Calculated properties

tetragonal CuMn<sub>2</sub>PN<sub>4</sub> (space group I-42m, tetragonal)
functional: r²SCAN
unit cell volume: 172.2 Å³
number of atoms in the cell: 16

monoclinic Y<sub>5</sub>NS<sub>5</sub> (space group C2/m, monoclinic)
functional: r²SCAN
cell volume: 474.1 Å³
number of atoms in the cell: 22